DFT results

formula & symmetry & theory & remark & result \\
\hline
P$_{4}$S$_{5}$ & P2$_{1}$/m, No. 11 & r2SCAN+rVV10 & - & cell volume V (18 atoms) 413.6 Å³ \\
platinum mercury phosphide Pt$_{5}$HgP & P4/mmm, No. 123 & r2SCAN & - & conventional cell volume (7 atoms) 111.4 Å³ \\
Ta$_{2}$RhNiCu$_{2}$Al$_{2}$ & P-4m2, No. 115 & LDA & - & volume of the unit cell 108.1 Å³; number of atoms in the cell 8; volume per atom 13.51 Å³ \\
Ti$_{2}$AsSe$_{2}$ & R-3m, No. 166 & r2SCAN & - & cell volume V (hexagonal axes) 311.6 Å³; number of atoms in the cell 15; volume per atom 20.77 Å³ \\
tantalum tungsten carbide TaWC & P3m1, No. 156 & PBEsol & - & unit-cell volume (Z = 1) 38.74 Å³ \\
Ni3PdCu2Sn2 & Pn-3m & PBEsol & - & unit cell volume 216.0 Å³; number of atoms in the cell 16; volume per atom 13.50 Å³ \\
strontium magnesium mercury arsenide Sr$_{2}$MgHgAs$_{4}$ & I-4m2, No. 119 & PET-MAD-S 1.6 (machine-learned potential) & - & unit cell volume 394.9 Å³; number of formula units Z 2; volume per atom 24.68 Å³ \\
lithium bismuth telluride Li$_{7}$BiTe$_{2}$ & Immm, No. 71 & r2SCAN+rVV10 & - & volume of the conventional unit cell 424.4 Å³; number of atoms in the cell 20 \\
lithium calcium nickel hydride Li$_{2}$CaNiH$_{8}$ & P-3m1, No. 164 & r2SCAN & - & cell volume V (Z = 1) 101.2 Å³ \\
ordered Hf$_{0.5}$Zr$_{0.5}$O$_{2}$ & P-42$_{1}$m, No. 113 & SevenNet-0 (machine-learned potential) & - & volume of the conventional unit cell 156.3 Å³; number of atoms in the cell 12 \\
Sr2Zn2I & R-3m & r2SCAN+rVV10 & - & unit cell volume (hexagonal axes) 458.9 Å³; number of formula units Z 3 \\
beryllium cadmium selenide BeCd$_{4}$Se$_{5}$ & I-4, No. 82 & HSE06 & - & cell volume 521.0 Å³; number of formula units Z 2; volume per atom 26.05 Å³ \\
calcium actinium vanadium oxide CaAc$_{2}$VO$_{6}$ & P2$_{1}$/c, No. 14 & r2SCAN+U & - & unit cell volume (20 atoms) 279.2 Å³ \\
sodium nickel fluoride Na$_{2}$NiF$_{6}$ & Fm-3m, No. 225 & PBE+U & - & conventional cell volume (Z = 4) 448.6 Å³; volume per atom 12.46 Å³ \\
barium indium selenide Ba$_{2}$In$_{2}$Se$_{5}$ & Pbca, No. 61 & r2SCANh & - & unit cell volume 2265 Å³; number of atoms in the cell 72 \\
TiSnS4 & I-4m2 & CHGNet 0.3.0 (machine-learned potential) & doubtful: it relaxed to a cell whose proportions differ from the given one's by over 8% & volume of the unit cell 275.2 Å³; number of formula units Z 2 \\